First-principles data

hexagonal RaGdSi4N7 [P6_3mc, hexagonal] | DFT-r2SCAN | magnitude of the Gd spin magnetic moment with spin-orbit coupling: 6.84 μ_B | total spin moment (SOC included): 6.97 μB per formula unit
cubic Ba4Cu3SnO9 [Pm-3n, cubic] | DFT-r2SCAN | magnitude of the Cu spin magnetic moment with spin-orbit coupling: 0.49 μ_B
tetragonal ScTaFe2 [P4/mmm, tetragonal] | DFT-r2SCAN | magnitude of the Fe spin magnetic moment with spin-orbit coupling: 1.00 μ_B
rhombohedral Na3CoSn3S8 [R-3m, rhombohedral] | DFT-r2SCAN | magnitude of the Co spin magnetic moment with spin-orbit coupling: 2.25 μ_B
tetragonal NaMnBi [P4/nmm, tetragonal] | r2SCAN+rVV10 | magnitude of the Mn spin magnetic moment with spin-orbit coupling: 4.25 μ_B
Cs2CaMnI6 [P-3m1] | r2SCAN+U+rVV10 | magnitude of the Mn spin magnetic moment with spin-orbit coupling: 4.63 μ_B
cubic TiCoIrAl [F-43m, cubic] | DFT-r2SCAN | magnitude of the Co spin magnetic moment with spin-orbit coupling: 1.42 μ_B
(NO2)IrF6 [Cmmm] | r2SCAN+rVV10 | magnitude of the Ir spin magnetic moment with spin-orbit coupling: 0.78 μ_B | magnitude of the F spin magnetic moment with spin-orbit coupling: 0.09 μ_B
Rb2ReS4 [Pnma] | r2SCAN+rVV10 | magnitude of the Re spin magnetic moment with spin-orbit coupling: 0.43 μ_B | total spin moment (SOC included): 0.97 μB per formula unit
monoclinic Hf2FeP [P2_1/m, monoclinic] | DFT-r2SCAN | magnitude of the Fe spin magnetic moment with spin-orbit coupling: 1.87 μ_B
K2LiPuCl5 [Cmc21] | r2SCAN+U | magnitude of the Pu spin magnetic moment with spin-orbit coupling: 5.27 μ_B | total spin moment (SOC included): 5.86 μB per formula unit
monoclinic TlTi2Cl6 [C2/m, monoclinic] | r2SCAN+U+rVV10 | magnitude of the Ti spin magnetic moment with spin-orbit coupling: 1.19 μ_B | total spin moment (SOC included): 3.00 μB per formula unit
orthorhombic Ni4PtCu [Cmmm, orthorhombic] | DFT-r2SCAN | magnitude of the Ni spin magnetic moment with spin-orbit coupling: 0.81 μ_B | magnitude of the Pt spin magnetic moment with spin-orbit coupling: 0.23 μ_B | total spin moment (SOC included): 3.21 μB per formula unit
NiIrO4 [Cmmm] | DFT-r2SCAN | magnitude of the Ni spin magnetic moment with spin-orbit coupling: 1.45 μ_B | magnitude of the Ir spin magnetic moment with spin-orbit coupling: 0.18 μ_B
cubic RbTl4Np3O12 [Im-3m, cubic] | DFT-r2SCAN | magnitude of the Np spin magnetic moment with spin-orbit coupling: 0.54 μ_B
trigonal Cs3KOs2O8 [P-3m1, trigonal] | DFT-r2SCAN | magnitude of the Os spin magnetic moment with spin-orbit coupling: 0.64 μ_B | magnitude of the O spin magnetic moment with spin-orbit coupling: 0.17 μ_B
orthorhombic FeCo3Pt4 [Pmma, orthorhombic] | DFT-r2SCAN | magnitude of the Fe spin magnetic moment with spin-orbit coupling: 3.34 μ_B | magnitude of the Co spin magnetic moment with spin-orbit coupling: 2.18 μ_B | magnitude of the Pt spin magnetic moment with spin-orbit coupling: 0.39 μ_B | total spin moment (SOC included): 10.88 μB per formula unit
monoclinic TlCdFeCl5 [C2/c, monoclinic] | r2SCAN+U+rVV10 | magnitude of the Fe spin magnetic moment with spin-orbit coupling: 3.51 μ_B
triclinic Ag2NiV2Te6 [P-1, triclinic] | r2SCAN+rVV10 | magnitude of the V spin magnetic moment with spin-orbit coupling: 2.09 μ_B
TlEuW2O8 [C2/c] | DFT-r2SCAN | magnitude of the Eu spin magnetic moment with spin-orbit coupling: 5.92 μ_B | total spin moment (SOC included): 5.98 μB per formula unit
orthorhombic Ni5Pt6Ga [Immm, orthorhombic] | DFT-r2SCAN | magnitude of the Pt spin magnetic moment with spin-orbit coupling: 0.29 μ_B | total spin moment (SOC included): 6.13 μB per formula unit
tetragonal FeRh2Ir [I-4m2, tetragonal] | DFT-r2SCAN | magnitude of the Fe spin magnetic moment with spin-orbit coupling: 3.25 μ_B
monoclinic PbAmF7 [P2_1, monoclinic] | DFT-r2SCAN | magnitude of the Am spin magnetic moment with spin-orbit coupling: 5.11 μ_B
orthorhombic Ti6Fe5Ir [Immm, orthorhombic] | DFT-r2SCAN | magnitude of the Ti spin magnetic moment with spin-orbit coupling: 0.61 μ_B | total spin moment (SOC included): 1.30 μB per formula unit
orthorhombic MnAu3Al2 [Cmmm, orthorhombic] | DFT-r2SCAN | magnitude of the Mn spin magnetic moment with spin-orbit coupling: 4.12 μ_B
HfTi2MnCo8 [R3m] | DFT-r2SCAN | magnitude of the Hf spin magnetic moment with spin-orbit coupling: 0.30 μ_B | magnitude of the Ti spin magnetic moment with spin-orbit coupling: 0.77 μ_B | magnitude of the Mn spin magnetic moment with spin-orbit coupling: 3.75 μ_B | total spin moment (SOC included): 13.18 μB per formula unit
trigonal TaMnGaC [P-3m1, trigonal] | DFT-r2SCAN | magnitude of the Mn spin magnetic moment with spin-orbit coupling: 2.41 μ_B | total spin moment (SOC included): 2.37 μB per formula unit
monoclinic MnAlPaO5 [C2/c, monoclinic] | r2SCAN+U | magnitude of the Mn spin magnetic moment with spin-orbit coupling: 3.91 μ_B
TlMnCrSe3 [P21/m] | DFT-r2SCAN | magnitude of the Mn spin magnetic moment with spin-orbit coupling: 3.98 μ_B | magnitude of the Cr spin magnetic moment with spin-orbit coupling: 2.91 μ_B
trigonal Fr2RuF6 [P-3m1, trigonal] | DFT-r2SCAN | magnitude of the Ru spin magnetic moment with spin-orbit coupling: 1.18 μ_B
orthorhombic Tl2SrNpF8 [Pmmm, orthorhombic] | r2SCAN+U | magnitude of the Np spin magnetic moment with spin-orbit coupling: 2.50 μ_B | total spin moment (SOC included): 2.88 μB per formula unit
orthorhombic Cm3AsSe2 [Immm, orthorhombic] | r2SCAN+rVV10 | magnitude of the Cm spin magnetic moment with spin-orbit coupling: 6.59 μ_B